Crystal; Symmetry; Theory; Conventional cell volume [Å³]; Number of formula units Z
AlBN2; Pmc21; vdW-DF3-opt2; 65.23; 2
HfZrMo2N4; P4/mmm; TPSS; 88.18; 1